Within Kwant, on bands from HSE06 with spin-orbit coupling, CdBe$_{4}$Te$_{5}$ (I$\bar{4}$m2, no. 119) is found to have a forward peak current density of the tunnel junction of -2.8 log₁₀ of A/cm², an area-specific tunnel resistance at V = 0 of 1 log₁₀ of Ω cm² and a J$_{tunnel}$ at 0.3 V reverse bias of -0.18 log₁₀ of A/cm².